Calculated properties

crystal & symmetry & system & method & remark & result & measured \\
\hline
SrCd2As2 & P-3m1 & - & PBEsol & - & G_Hill 30.53 GPa; Hill Young's modulus EH 76.88 GPa; elastic stiffness coefficient c11 105.7 GPa; elastic stiffness coefficient c12 34.66 GPa; elastic stiffness coefficient c13 29.33 GPa & - \\
cubic CsPbF3 & Pm-3m & - & r2SCAN & - & net spin moment 0.0 μ_B/atom & - \\
tetragonal Cs₄Cu₃O₄ & I4/mmm, #139 & - & r2SCAN+rVV10 & - & calculated density 4.93 g/cm3; E_compound − E_competing phases 228 meV/atom; atomization energy per atom 3.37 eV/atom & - \\
tetragonal pentaniobium trisilicide & I4/mcm, #140 & +3% biaxial strain parallel to (001), zero out-of-plane strain & CHGNet 0.3.0 (machine-learned potential) & - & energy difference ΔE with respect to the unstrained lattice 30.24 meV/atom; mean biaxial stress (tension positive) 9.430 GPa & - \\
CsCl-type Mg₀.₅Hg₀.₅ & - & - & PBEsol & - & a-axis lattice constant 3.437 Å; calculated density 9.196 g/cm3; mean distance to the closest neighbouring atom 2.977 Å & a = 3.447 Å (CsCl type) \\
cubic YAg₂Sn & Fm3̄m, #225 & - & LAK & without LO-TO splitting & highest phonon wavenumber at q = 0 (without LO–TO splitting) 148 1/cm & - \\
hexagonal rubidium hexafluorogermanate & P6₃mc, #186 & - & r2SCAN & - & calculated E_gap 7.3 eV & - \\
tetragonal Zr₂NbCN₂ & I4mm, #107 & - & PBEsol & - & density of electronic states g(E) within roughly 0.2 eV on either side of the Fermi level 0.310 states/eV per atom; G_Hill 168.7 GPa; Hill Young's modulus EH 420.0 GPa; elastic stiffness coefficient c11 489.5 GPa; elastic stiffness coefficient c12 226.2 GPa; elastic stiffness coefficient c13 111.6 GPa & - \\